Calculated properties

C7H2Ag2O6 (C2/c), electrons by HSE06 + SOC (remark: The electrons are so heavy that they may hop rather than move in bands, which the calculation assumes) => thermoelectric power (TEP) at 600 K with doping of 1e+18 per cubic centimetre -812 μV K⁻¹, thermoelectric power (TEP) at 600 K with doping of 1e+19 per cubic centimetre -614 μV K⁻¹, thermoelectric power (TEP) at 600 K with doping of 1e+20 per cubic centimetre -415 μV K⁻¹, thermoelectric power (TEP) at 600 K with doping of 1e+21 per cubic centimetre -213 μV K⁻¹
Ag<sub>2</sub>BaS<sub>2</sub> (P-3m1), conduction electrons by r²SCAN + SOC => thermoelectric power (TEP) at 600 K with doping of 1e+18 per cubic centimetre -390 μV K⁻¹, thermoelectric power (TEP) at 600 K with doping of 1e+19 per cubic centimetre -202 μV K⁻¹, thermoelectric power (TEP) at 600 K with doping of 1e+20 per cubic centimetre -68 μV K⁻¹
Sr<sub>2</sub>Sb<sub>2</sub>O<sub>2</sub>Se<sub>3</sub> (C2/m), p-type conduction by r²SCAN + SOC (remark: The undoped crystal's own electrons and holes change the coefficient by 10 μV/K or more up to 10¹⁸ per cm³ at 900 K, and the second set's often at heavier doping and lower temperature too. Those values hang on the gap, and on giving electrons and holes the same relaxation time. r2SCAN usually makes a gap too narrow. HSE06 gives these bands a gap of 1.12 eV) => thermoelectric power (TEP) at 600 K with doping of 1e+18 per cubic centimetre 516 μV K⁻¹, thermoelectric power (TEP) at 600 K with doping of 1e+19 per cubic centimetre 322 μV K⁻¹, thermoelectric power (TEP) at 600 K with doping of 1e+20 per cubic centimetre 160 μV K⁻¹, thermoelectric power (TEP) at 600 K with doping of 1e+21 per cubic centimetre 61 μV K⁻¹
BaBF<sub>5</sub> (Pmn2<sub>1</sub>), p-type conduction by HSE06 + SOC (remark: The holes are so heavy that they may hop rather than move in bands, which the calculation assumes) => thermoelectric power (TEP) at 600 K with doping of 1e+18 per cubic centimetre 865 μV K⁻¹, thermoelectric power (TEP) at 600 K with doping of 1e+19 per cubic centimetre 667 μV K⁻¹, thermoelectric power (TEP) at 600 K with doping of 1e+20 per cubic centimetre 468 μV K⁻¹, thermoelectric power (TEP) at 600 K with doping of 1e+21 per cubic centimetre 267 μV K⁻¹
BaGa<sub>2</sub>O<sub>4</sub> (barium gallate) (P6<sub>3</sub>22), p-type conduction by r²SCAN + SOC (remark: The holes are so heavy that they may hop rather than move in bands, which the calculation assumes) => thermoelectric power (TEP) at 600 K with doping of 1e+18 per cubic centimetre 887 μV K⁻¹, thermoelectric power (TEP) at 600 K with doping of 1e+19 per cubic centimetre 689 μV K⁻¹, thermoelectric power (TEP) at 600 K with doping of 1e+20 per cubic centimetre 491 μV K⁻¹, thermoelectric power (TEP) at 600 K with doping of 1e+21 per cubic centimetre 293 μV K⁻¹
Hf2InC MAX phase (P63/mmc), electrons by r²SCAN + SOC (remark: The undoped crystal's own electrons and holes change the coefficient by 10 μV/K or more up to 10²¹ per cm³ at 300 K, up to 10²¹ at 600 K and up to 10²¹ at 900 K, and the second set's often at heavier doping and lower temperature too. Those values, of which some even have their sign reversed, hang on the overlap, and on giving electrons and holes the same relaxation time. r2SCAN can close a real gap) => thermoelectric power (TEP) at 600 K with doping of 1e+18 per cubic centimetre 4 μV K⁻¹, thermoelectric power (TEP) at 600 K with doping of 1e+19 per cubic centimetre 4 μV K⁻¹, thermoelectric power (TEP) at 600 K with doping of 1e+20 per cubic centimetre 4 μV K⁻¹, thermoelectric power (TEP) at 600 K with doping of 1e+21 per cubic centimetre 4 μV K⁻¹
C16H16CdN6O8 (P-1), electrons by HSE06 + SOC (remark: The electrons are so heavy that they may hop rather than move in bands, which the calculation assumes) => thermoelectric power (TEP) at 600 K with doping of 1e+18 per cubic centimetre -749 μV K⁻¹, thermoelectric power (TEP) at 600 K with doping of 1e+19 per cubic centimetre -550 μV K⁻¹, thermoelectric power (TEP) at 600 K with doping of 1e+20 per cubic centimetre -351 μV K⁻¹, thermoelectric power (TEP) at 600 K with doping of 1e+21 per cubic centimetre -141 μV K⁻¹
Heusler SnTiRu<sub>2</sub> (Fm-3m), conduction electrons by r²SCAN + SOC (remark: The undoped crystal's own electrons and holes change the coefficient by 10 μV/K or more up to 10¹⁹ per cm³ at 300 K, up to 10²⁰ at 600 K and up to 10²¹ at 900 K, and the second set's often at heavier doping and lower temperature too. Those values, of which some even have their sign reversed, hang on the gap, and on giving electrons and holes the same relaxation time. HSE06 gives these bands a gap of 0.66 eV) => thermoelectric power (TEP) at 600 K with doping of 1e+18 per cubic centimetre 88 μV K⁻¹, thermoelectric power (TEP) at 600 K with doping of 1e+19 per cubic centimetre 69 μV K⁻¹, thermoelectric power (TEP) at 600 K with doping of 1e+20 per cubic centimetre -155 μV K⁻¹, thermoelectric power (TEP) at 600 K with doping of 1e+21 per cubic centimetre -202 μV K⁻¹
MgS2O7 (P-1), holes by r²SCAN + SOC (remark: The holes are so heavy that they may hop rather than move in bands, which the calculation assumes) => thermoelectric power (TEP) at 600 K with doping of 1e+18 per cubic centimetre 781 μV K⁻¹, thermoelectric power (TEP) at 600 K with doping of 1e+19 per cubic centimetre 582 μV K⁻¹, thermoelectric power (TEP) at 600 K with doping of 1e+20 per cubic centimetre 383 μV K⁻¹, thermoelectric power (TEP) at 600 K with doping of 1e+21 per cubic centimetre 180 μV K⁻¹
Cu3AsSe4 (I-42m), holes by r²SCAN + SOC (remark: The undoped crystal's own electrons and holes change the coefficient by 10 μV/K or more up to 10²¹ per cm³ at 300 K, up to 10²¹ at 600 K and up to 10²¹ at 900 K, and the second set's often at heavier doping and lower temperature too. Those values hang on the overlap, and on giving electrons and holes the same relaxation time. r2SCAN can close a real gap. HSE06 gives these bands no gap) => thermoelectric power (TEP) at 600 K with doping of 1e+18 per cubic centimetre 35 μV K⁻¹, thermoelectric power (TEP) at 600 K with doping of 1e+19 per cubic centimetre 36 μV K⁻¹, thermoelectric power (TEP) at 600 K with doping of 1e+20 per cubic centimetre 37 μV K⁻¹, thermoelectric power (TEP) at 600 K with doping of 1e+21 per cubic centimetre 42 μV K⁻¹
BaYSe2F (P4/mmm), electrons by r²SCAN + SOC => thermoelectric power (TEP) at 600 K with doping of 1e+18 per cubic centimetre -488 μV K⁻¹, thermoelectric power (TEP) at 600 K with doping of 1e+19 per cubic centimetre -293 μV K⁻¹, thermoelectric power (TEP) at 600 K with doping of 1e+20 per cubic centimetre -123 μV K⁻¹
ScBi<sub>3</sub>S<sub>6</sub> (R-3), p-type conduction by r²SCAN + SOC (remark: The undoped crystal's own electrons and holes change the coefficient by 10 μV/K or more up to 10¹⁸ per cm³ at 900 K, and the second set's often at heavier doping and lower temperature too. Those values hang on the gap, and on giving electrons and holes the same relaxation time. r2SCAN usually makes a gap too narrow. HSE06 gives these bands a gap of 1.78 eV) => thermoelectric power (TEP) at 600 K with doping of 1e+18 per cubic centimetre 741 μV K⁻¹, thermoelectric power (TEP) at 600 K with doping of 1e+19 per cubic centimetre 543 μV K⁻¹, thermoelectric power (TEP) at 600 K with doping of 1e+20 per cubic centimetre 344 μV K⁻¹, thermoelectric power (TEP) at 600 K with doping of 1e+21 per cubic centimetre 147 μV K⁻¹
BaSi<sub>7</sub>P<sub>10</sub> (P1), conduction electrons by HSE06 + SOC => thermoelectric power (TEP) at 600 K with doping of 1e+18 per cubic centimetre -548 μV K⁻¹, thermoelectric power (TEP) at 600 K with doping of 1e+19 per cubic centimetre -354 μV K⁻¹, thermoelectric power (TEP) at 600 K with doping of 1e+20 per cubic centimetre -187 μV K⁻¹, thermoelectric power (TEP) at 600 K with doping of 1e+21 per cubic centimetre -69 μV K⁻¹
MgAl<sub>2</sub>H<sub>8</sub> (magnesium tetrahydroaluminate) (P-3m1), conduction electrons by r²SCAN + SOC => thermoelectric power (TEP) at 600 K with doping of 1e+18 per cubic centimetre -636 μV K⁻¹, thermoelectric power (TEP) at 600 K with doping of 1e+19 per cubic centimetre -438 μV K⁻¹, thermoelectric power (TEP) at 600 K with doping of 1e+20 per cubic centimetre -243 μV K⁻¹, thermoelectric power (TEP) at 600 K with doping of 1e+21 per cubic centimetre -84 μV K⁻¹
IrScSi (Pnma), conduction electrons by HSE06 + SOC => thermoelectric power (TEP) at 600 K with doping of 1e+18 per cubic centimetre 9 μV K⁻¹, thermoelectric power (TEP) at 600 K with doping of 1e+19 per cubic centimetre 8 μV K⁻¹, thermoelectric power (TEP) at 600 K with doping of 1e+20 per cubic centimetre 1 μV K⁻¹, thermoelectric power (TEP) at 600 K with doping of 1e+21 per cubic centimetre -58 μV K⁻¹
weberite-type TaLa<sub>3</sub>O<sub>7</sub>, conduction electrons by r²SCAN + SOC => thermoelectric power (TEP) at 600 K with doping of 1e+18 per cubic centimetre -729 μV K⁻¹, thermoelectric power (TEP) at 600 K with doping of 1e+19 per cubic centimetre -530 μV K⁻¹, thermoelectric power (TEP) at 600 K with doping of 1e+20 per cubic centimetre -332 μV K⁻¹, thermoelectric power (TEP) at 600 K with doping of 1e+21 per cubic centimetre -131 μV K⁻¹
SiTe (silicon monotelluride) (Cm), conduction electrons by r²SCAN + SOC (remark: The undoped crystal's own electrons and holes change the coefficient by 10 μV/K or more up to 10¹⁸ per cm³ at 600 K and up to 10¹⁹ at 900 K, and the second set's often at heavier doping and lower temperature too. Those values hang on the gap, and on giving electrons and holes the same relaxation time. r2SCAN usually makes a gap too narrow. HSE06 gives these bands a gap of 0.92 eV) => thermoelectric power (TEP) at 600 K with doping of 1e+18 per cubic centimetre -541 μV K⁻¹, thermoelectric power (TEP) at 600 K with doping of 1e+19 per cubic centimetre -418 μV K⁻¹, thermoelectric power (TEP) at 600 K with doping of 1e+20 per cubic centimetre -233 μV K⁻¹, thermoelectric power (TEP) at 600 K with doping of 1e+21 per cubic centimetre -84 μV K⁻¹
Ga4SbAs3 (P-43m), holes by r²SCAN + SOC (remark: The undoped crystal's own electrons and holes change the coefficient by 10 μV/K or more up to 10¹⁸ per cm³ at 600 K and up to 10¹⁹ at 900 K, and the second set's often at heavier doping and lower temperature too. Those values, of which some even have their sign reversed, hang on the gap, and on giving electrons and holes the same relaxation time. r2SCAN usually makes a gap too narrow. HSE06 gives these bands a gap of 0.69 eV) => thermoelectric power (TEP) at 600 K with doping of 1e+18 per cubic centimetre 366 μV K⁻¹, thermoelectric power (TEP) at 600 K with doping of 1e+19 per cubic centimetre 326 μV K⁻¹, thermoelectric power (TEP) at 600 K with doping of 1e+20 per cubic centimetre 158 μV K⁻¹, thermoelectric power (TEP) at 600 K with doping of 1e+21 per cubic centimetre 63 μV K⁻¹
InVO<sub>8</sub>Se<sub>2</sub> (Pm), conduction electrons by HSE06 + SOC => thermoelectric power (TEP) at 600 K with doping of 1e+18 per cubic centimetre -749 μV K⁻¹, thermoelectric power (TEP) at 600 K with doping of 1e+19 per cubic centimetre -551 μV K⁻¹, thermoelectric power (TEP) at 600 K with doping of 1e+20 per cubic centimetre -351 μV K⁻¹, thermoelectric power (TEP) at 600 K with doping of 1e+21 per cubic centimetre -143 μV K⁻¹
Hg2CdS3 (Cc), holes by HSE06 + SOC => thermoelectric power (TEP) at 600 K with doping of 1e+18 per cubic centimetre 663 μV K⁻¹, thermoelectric power (TEP) at 600 K with doping of 1e+19 per cubic centimetre 465 μV K⁻¹, thermoelectric power (TEP) at 600 K with doping of 1e+20 per cubic centimetre 270 μV K⁻¹, thermoelectric power (TEP) at 600 K with doping of 1e+21 per cubic centimetre 101 μV K⁻¹
ScHCl (R-3m), conduction electrons by r²SCAN + SOC (remark: The undoped crystal's own electrons and holes change the coefficient by 10 μV/K or more up to 10²¹ per cm³ at 300 K, up to 10²¹ at 600 K and up to 10²¹ at 900 K, and the second set's often at heavier doping and lower temperature too. Those values hang on the overlap, and on giving electrons and holes the same relaxation time. r2SCAN can close a real gap. HSE06 gives these bands no gap) => thermoelectric power (TEP) at 600 K with doping of 1e+18 per cubic centimetre -39 μV K⁻¹, thermoelectric power (TEP) at 600 K with doping of 1e+19 per cubic centimetre -39 μV K⁻¹, thermoelectric power (TEP) at 600 K with doping of 1e+20 per cubic centimetre -41 μV K⁻¹, thermoelectric power (TEP) at 600 K with doping of 1e+21 per cubic centimetre -48 μV K⁻¹
Y3IrO6 (R-3), holes by HSE06 + SOC (remark: The holes are so heavy that they may hop rather than move in bands, which the calculation assumes) => thermoelectric power (TEP) at 600 K with doping of 1e+18 per cubic centimetre 766 μV K⁻¹, thermoelectric power (TEP) at 600 K with doping of 1e+19 per cubic centimetre 568 μV K⁻¹, thermoelectric power (TEP) at 600 K with doping of 1e+20 per cubic centimetre 368 μV K⁻¹, thermoelectric power (TEP) at 600 K with doping of 1e+21 per cubic centimetre 159 μV K⁻¹
AgCuHgSnTe4 (I-4), electrons by r²SCAN + SOC (remark: The undoped crystal's own electrons and holes change the coefficient by 10 μV/K or more up to 10¹⁹ per cm³ at 300 K, up to 10²⁰ at 600 K and up to 10²⁰ at 900 K, and the second set's often at heavier doping and lower temperature too. Those values hang on the overlap, and on giving electrons and holes the same relaxation time. r2SCAN can close a real gap. HSE06 gives these bands a gap of 0.11 eV) => thermoelectric power (TEP) at 600 K with doping of 1e+18 per cubic centimetre -28 μV K⁻¹, thermoelectric power (TEP) at 600 K with doping of 1e+19 per cubic centimetre -33 μV K⁻¹, thermoelectric power (TEP) at 600 K with doping of 1e+20 per cubic centimetre -69 μV K⁻¹, thermoelectric power (TEP) at 600 K with doping of 1e+21 per cubic centimetre -32 μV K⁻¹
Cu2In2Te3S (C2), holes by r²SCAN + SOC (remark: The undoped crystal's own electrons and holes change the coefficient by 10 μV/K or more up to 10¹⁸ per cm³ at 600 K and up to 10¹⁹ at 900 K, and the second set's often at heavier doping and lower temperature too. Those values, of which some even have their sign reversed, hang on the gap, and on giving electrons and holes the same relaxation time. r2SCAN usually makes a gap too narrow. HSE06 gives these bands a gap of 0.85 eV) => thermoelectric power (TEP) at 600 K with doping of 1e+18 per cubic centimetre 138 μV K⁻¹, thermoelectric power (TEP) at 600 K with doping of 1e+19 per cubic centimetre 375 μV K⁻¹, thermoelectric power (TEP) at 600 K with doping of 1e+20 per cubic centimetre 206 μV K⁻¹, thermoelectric power (TEP) at 600 K with doping of 1e+21 per cubic centimetre 88 μV K⁻¹
Cs3Bi2Br9 (P-3m1), electrons by HSE06 + SOC => thermoelectric power (TEP) at 600 K with doping of 1e+18 per cubic centimetre -556 μV K⁻¹, thermoelectric power (TEP) at 600 K with doping of 1e+19 per cubic centimetre -359 μV K⁻¹, thermoelectric power (TEP) at 600 K with doping of 1e+20 per cubic centimetre -178 μV K⁻¹, thermoelectric power (TEP) at 600 K with doping of 1e+21 per cubic centimetre -39 μV K⁻¹
AuPS<sub>4</sub> (P-1), conduction electrons by HSE06 + SOC => thermoelectric power (TEP) at 600 K with doping of 1e+18 per cubic centimetre -627 μV K⁻¹, thermoelectric power (TEP) at 600 K with doping of 1e+19 per cubic centimetre -429 μV K⁻¹, thermoelectric power (TEP) at 600 K with doping of 1e+20 per cubic centimetre -240 μV K⁻¹, thermoelectric power (TEP) at 600 K with doping of 1e+21 per cubic centimetre -90 μV K⁻¹
Sn<sub>4</sub>Ca<sub>3</sub>SrO<sub>12</sub> (Pm), conduction electrons by r²SCAN + SOC => thermoelectric power (TEP) at 600 K with doping of 1e+18 per cubic centimetre -468 μV K⁻¹, thermoelectric power (TEP) at 600 K with doping of 1e+19 per cubic centimetre -274 μV K⁻¹, thermoelectric power (TEP) at 600 K with doping of 1e+20 per cubic centimetre -107 μV K⁻¹
Ge<sub>2</sub>SiS<sub>4</sub> (P2<sub>1</sub>/c), conduction electrons by HSE06 + SOC => thermoelectric power (TEP) at 600 K with doping of 1e+18 per cubic centimetre -707 μV K⁻¹, thermoelectric power (TEP) at 600 K with doping of 1e+19 per cubic centimetre -508 μV K⁻¹, thermoelectric power (TEP) at 600 K with doping of 1e+20 per cubic centimetre -312 μV K⁻¹, thermoelectric power (TEP) at 600 K with doping of 1e+21 per cubic centimetre -126 μV K⁻¹
wurtzite-stannite CdCu<sub>2</sub>SiSe<sub>4</sub>, conduction electrons by r²SCAN + SOC (remark: The undoped crystal's own electrons and holes change the coefficient by 10 μV/K or more up to 10¹⁸ per cm³ at 900 K, and the second set's often at heavier doping and lower temperature too. Those values hang on the gap, and on giving electrons and holes the same relaxation time. r2SCAN usually makes a gap too narrow. HSE06 gives these bands a gap of 1.53 eV) => thermoelectric power (TEP) at 600 K with doping of 1e+18 per cubic centimetre -321 μV K⁻¹, thermoelectric power (TEP) at 600 K with doping of 1e+19 per cubic centimetre -146 μV K⁻¹, thermoelectric power (TEP) at 600 K with doping of 1e+20 per cubic centimetre -49 μV K⁻¹
Li<sub>2</sub>SiF<sub>6</sub> (lithium fluorosilicate) (P321), p-type conduction by r²SCAN + SOC (remark: The holes are so heavy that they may hop rather than move in bands, which the calculation assumes) => thermoelectric power (TEP) at 600 K with doping of 1e+18 per cubic centimetre 894 μV K⁻¹, thermoelectric power (TEP) at 600 K with doping of 1e+19 per cubic centimetre 696 μV K⁻¹, thermoelectric power (TEP) at 600 K with doping of 1e+20 per cubic centimetre 497 μV K⁻¹, thermoelectric power (TEP) at 600 K with doping of 1e+21 per cubic centimetre 298 μV K⁻¹
Zn<sub>2</sub>SnO<sub>4</sub> (dizinc stannate) (Cmmm), conduction electrons by r²SCAN + SOC => thermoelectric power (TEP) at 600 K with doping of 1e+18 per cubic centimetre -384 μV K⁻¹, thermoelectric power (TEP) at 600 K with doping of 1e+19 per cubic centimetre -196 μV K⁻¹, thermoelectric power (TEP) at 600 K with doping of 1e+20 per cubic centimetre -63 μV K⁻¹
L12 yttrium trialuminide, p-type conduction by HSE06 + SOC => thermoelectric power (TEP) at 600 K with doping of 1e+18 per cubic centimetre 1 μV K⁻¹, thermoelectric power (TEP) at 600 K with doping of 1e+19 per cubic centimetre 1 μV K⁻¹, thermoelectric power (TEP) at 600 K with doping of 1e+20 per cubic centimetre 1 μV K⁻¹, thermoelectric power (TEP) at 600 K with doping of 1e+21 per cubic centimetre 0 μV K⁻¹